First-principles data

Crystal, Space group, Theory, Remark, Result
As₆Ga₁₇O₄₂P, "P1, No. 1", r2SCANh, -, unit cell volume 760.3 Å³; number of formula units Z 1; volume per atom 11.52 Å³
NbP, "P6̄m2, No. 187", PBE+rVV10L, -, volume of the conventional unit cell 31.79 Å³; number of formula units Z 1
B2O3, P41212, r2SCAN+rVV10, -, volume of the conventional unit cell (Z = 4) 274.8 Å³; volume per atom 13.74 Å³
LiNaO₂, "P6̄m2, No. 187", LDA, -, conventional cell volume 41.56 Å³; number of formula units Z 1; volume per atom 10.39 Å³
InS₃Sb, "Cmc2₁, No. 36", SevenNet-l3i5+D3(BJ) (machine-learned potential), -, unit cell volume 473.2 Å³; number of formula units Z 4
CdMn₂S₄, "Fd3̄m, No. 227", GGA-PBE, not the ground state, volume of the conventional unit cell (56 atoms) 1134 Å³
TaV2C, Cm, r²SCAN, -, unit cell volume (Z = 2) 102.8 Å³; volume per atom 12.85 Å³
trigonal Se, P3121, rev-vdW-DF2, -, unit cell volume (3 atoms) 75.66 Å³; volume per atom 25.22 Å³